Computed values

| Crystal | Symmetry | Case | Theory | Remark | Result |
|---|---|---|---|---|---|
| Zr<sub>2</sub>N<sub>2</sub>Se | P6<sub>3</sub>/mmc, hexagonal | - | r2SCAN+SOC | The undoped crystal's own electrons and holes change the coefficient by 10 μV/K or more up to 10¹⁸ per cm³ at 600 K and up to 10¹⁹ at 900 K, and the second set's often at heavier doping and lower temperature too. Those values hang on the gap, and on giving electrons and holes the same relaxation time. r2SCAN usually makes a gap too narrow | thermoelectric power of the undoped crystal parallel to the a axis at 300 K -359 μV/K; thermoelectric power of the undoped crystal parallel to the a axis at 600 K -217 μV/K; thermoelectric power of the undoped crystal parallel to the a axis at 900 K -165 μV/K; undoped c-axis Seebeck coefficient at 300 K 409 μV/K |
| SnSrTeO<sub>6</sub> | P312, trigonal | - | r2SCAN | - | electron effective mass m<sub>n</sub>* (density of states) 0.45 m₀; conduction-band effective DOS at 300 K 7.5e+18 cm⁻³; splitting between the lowest and second-lowest conduction bands 3.02 eV; hole effective mass 6.6 m₀; valence band DOS mass 10 m₀; effective valence band density of states (300 K) 7.9e+20 cm⁻³ |
| ordered AlP<sub>0.5</sub>As<sub>0.25</sub>Sb<sub>0.25</sub> | R3m, rhombohedral | ε<sub>biax</sub> = -1.5% in the (0001) plane | r2SCAN | - | lowest zone-center optical phonon frequency (negative if imaginary) 53.81 cm-1; average lattice thermal conductivity at 300 K 31.78 W/m·K; κ<sub>ph</sub>(300 K) perpendicular to the c axis 40.16 W/m·K; average lattice thermal conductivity of the isotopically pure crystal at 300 K 32.05 W/m·K |
| Co2IrAl3 | P4/mmm | - | r2SCAN | - | net spin moment 0.00 μ_B/atom |
| AlFe<sub>4</sub>Ge | C2/m, monoclinic | - | r2SCAN+DMFT at 600 K with a fixed double counting, paramagnetic | - | E<sub>g</sub> (DMFT, paramagnetic) 0.0 eV; largest instantaneous local magnetic moment along one axis from DMFT 2.26 μB; max. long-lived local moment m<sub>z</sub> (DMFT, PM phase) 1.70 μB |
| PdZrHfMg | P4mm, tetragonal | - | LDA | - | cell volume per atom 18.8 A^3/atom |
| V<sub>2</sub>AuO<sub>6</sub> | C2/c, monoclinic | - | r2SCAN | - | Weiss constant θ -142 K |
| CrMg<sub>2</sub>SO<sub>8</sub> | Amm2, orthorhombic | - | G0W0+BSE | - | electron–hole binding energy of the lowest direct excitonic state 2.413 eV; lowest optically allowed excitonic transition energy 3.619 eV; BSE refractive index at 589 nm 1.721 |